Calculated properties

TiP2Se6 (R3) was studied in r2SCAN+rVV10, where its constant-volume heat capacity (Cv, 50 K) equals 72.0 J/(mol K), its constant-volume heat capacity (Cv, 100 K) equals 131.4 J/(mol K), its constant-volume heat capacity (Cv, 200 K) equals 183.6 J/(mol K), its constant-volume heat capacity (Cv, 298 K) equals 202.5 J/(mol K), its constant-volume heat capacity (Cv, 600 K) equals 218.7 J/(mol K) and its constant-volume heat capacity (Cv, 1000 K) equals 222.3 J/(mol K).
Within r2SCAN+U, Na3Co(NO2)6 (R-3) is found to have a phonon entropy at 50 K of 40 J/(mol K), a phonon entropy at 100 K of 134 J/(mol K), a phonon entropy at 200 K of 308 J/(mol K), a phonon entropy at 298 K of 442 J/(mol K), a phonon entropy at 600 K of 733 J/(mol K) and a phonon entropy at 1000 K of 981 J/(mol K).
A thin film exposing the (110) face of Ir2CoZn (≈8 Å thick, Co → Ru substitution at the outermost Co sites) was studied in PBEsol+DMFT, where its electronic specific heat coefficient equals 16.228 mJ/(mol K²).
TiTaMoAl (P4mm) was studied in r2SCAN, where its hull distance equals 25 meV/atom, its cohesive energy equals 5.77 eV atom⁻¹, its total DOS at the Fermi energy equals 0.46 per eV per atom, its unenhanced Sommerfeld coefficient γ equals 4.40 mJ/(mol K²), its density ρ equals 8.92 g/cm³ and its formation energy with SOC equals -0.310 eV atom⁻¹.
Within r2SCAN, LaSc2Zn3 (P4/mmm) is found to have a hull distance of 29 meV/atom, a cohesive energy of 3.09 eV atom⁻¹, a total DOS at the Fermi energy of 0.83 per eV per atom, an unenhanced Sommerfeld coefficient γ of 11.76 mJ/(mol K²) and a density ρ of 5.65 g/cm³.
Rh4Ni5 (I4/mmm) was studied in PBEsol+DMFT, where its electronic specific heat coefficient equals 74.826 mJ/(mol K²).
NiP2O6 (C2/c) was studied in r2SCAN+U, where its phonon entropy at 50 K equals 6.3 J/(mol K), its phonon entropy at 100 K equals 27.0 J/(mol K), its phonon entropy at 200 K equals 81.0 J/(mol K), its phonon entropy at 298 K equals 129.6 J/(mol K), its phonon entropy at 600 K equals 246.6 J/(mol K) and its phonon entropy at 1000 K equals 349.2 J/(mol K).
MgCo6As3P (Amm2) was studied in r2SCAN, where its hull distance equals 78 meV/atom, its cohesive energy equals 4.08 eV atom⁻¹, its total DOS at the Fermi energy equals 0.34 per eV per atom, its unenhanced Sommerfeld coefficient γ equals 8.7 mJ/(mol K²) and its density ρ equals 7.68 g/cm³.
Within r2SCAN+rVV10, RbEuS2 (R-3m) is found to have a hull distance of 28 meV/atom, a cohesive energy of 4.20 eV atom⁻¹, a total DOS at the Fermi energy of 0.66 per eV per atom, an unenhanced Sommerfeld coefficient γ of 6.20 mJ/(mol K²) and a density ρ of 4.39 g/cm³.
Within r2SCAN, Sr5GaGe2 (I4/mcm) is found to have a hull distance of 56 meV/atom, a cohesive energy of 3.00 eV atom⁻¹, a total DOS at the Fermi energy of 0.35 per eV per atom, an unenhanced Sommerfeld coefficient γ of 6.64 mJ/(mol K²) and a density ρ of 3.98 g/cm³.
ZrW2Cr2MoN6 (P312) was studied in PBEsol+DMFT, where its electronic specific heat coefficient equals 22.73 mJ/(mol K²).
Within r2SCAN+rVV10, amorphous zinc gallium tin oxide (Ga/(Zn+Ga+Sn) = 0.39, Sn/(Zn+Ga+Sn) = 0.08) (remark: a learned potential made the glass) is found to have a vibrational entropy S_vib at 300 K of 2.57 k_B per atom and a ZPE of 64.4 meV/atom.
Co–Zr–B glass (87 at.% Co, 7 at.% Zr and 6 at.% B) was studied in r2SCAN (remark: a learned potential made the glass; some cells are partly ordered), where its vibrational entropy S_vib at 300 K equals 3.51 k_B per atom and its ZPE equals 38.6 meV/atom.
Within r2SCAN+rVV10, amorphous silicon lanthanum aluminum oxide (La/(Si+La+Al) = 0.36, Al/(Si+La+Al) = 0.08) (remark: a learned potential made the glass) is found to have a vibrational entropy S_vib at 300 K of 2.16 k_B per atom and a ZPE of 85.6 meV/atom.
ordered Mg0.5Cd0.5S (P3m1) was studied in r2SCAN, where its phonon entropy at 50 K equals 8.2 J/(mol K), its phonon entropy at 100 K equals 21.2 J/(mol K), its phonon entropy at 200 K equals 44.4 J/(mol K), its phonon entropy at 298 K equals 61.6 J/(mol K), its phonon entropy at 600 K equals 94.6 J/(mol K) and its phonon entropy at 1000 K equals 119.6 J/(mol K).
In-substituted Cu9Al4 (8 of 16 Al sites) was studied in r2SCAN, where its reaction volume change ΔV/V0 (elements → compound) equals -7.01 %, its formation enthalpy equals -0.123 eV/atom and its decomposition energy (compound minus competing phases) equals 0.013 eV/atom.
Within r2SCAN, CuZn2 (Pnma) is found to have a hull distance of 23 meV/atom, a cohesive energy of 2.37 eV atom⁻¹, a total DOS at the Fermi energy of 0.22 per eV per atom, an unenhanced Sommerfeld coefficient γ of 1.59 mJ/(mol K²) and a density ρ of 8.34 g/cm³. As measured, CuZn2 (danbaite, cubic) has a density of 7.36 g/cm³ (calculated from cell, X-ray).
Within PBEsol+DMFT, BaPd2InGe (P4/nmm) is found to have an electronic specific heat coefficient of 7.740 mJ/(mol K²).
Within r2SCAN, Sc4Co7Ge6 (Im-3m) is found to have a heat capacity at constant pressure (T = 300 K) of 401 J/(mol K), a specific heat c at T = 300 K of 0.390 J/g·K and an electronic specific heat Cel of 3 J/(mol K).
Y4Al2O (I4/mmm) was studied in a learned potential, harmonic, at constant volume, without any electrons' part, on a structure that the potential relaxed and DFT didn't, where its constant-volume heat capacity CV at 298 K (MLIP, harmonic approximation) equals 160.3 J/(mol K).
Sc2Pt7RhIn6 (Pm) was studied in PBEsol+DMFT (remark: doubtful: the cells may differ in a second way, such as a distortion that only some of them made, so their differences needn't come from the stated change), where its electronic specific heat coefficient equals 16.11 mJ/(mol K²).
ordered Hf0.75Zr0.25Si (Pm) was studied in r2SCAN, where its hull distance equals 1 meV/atom, its cohesive energy equals 6.32 eV atom⁻¹, its total DOS at the Fermi energy equals 0.20 per eV per atom, its unenhanced Sommerfeld coefficient γ equals 0.94 mJ/(mol K²), its density ρ equals 8.97 g/cm³ and its formation energy with SOC equals -0.889 eV atom⁻¹.
Within r2SCAN, BaRhSn3 (I4mm) is found to have a hull distance of 0.0 meV/atom, a cohesive energy of 4.10 eV atom⁻¹, a total DOS at the Fermi energy of 0.38 per eV per atom, an unenhanced Sommerfeld coefficient γ of 4.45 mJ/(mol K²), a density ρ of 7.45 g/cm³ and a formation energy with SOC of -0.646 eV atom⁻¹.
Ca2PdZn3Ga4 (P-4m2) was studied in r2SCAN, where its hull distance equals 45 meV/atom, its cohesive energy equals 2.87 eV atom⁻¹, its total DOS at the Fermi energy equals 0.39 per eV per atom, its unenhanced Sommerfeld coefficient γ equals 9.2 mJ/(mol K²) and its density ρ equals 5.84 g/cm³.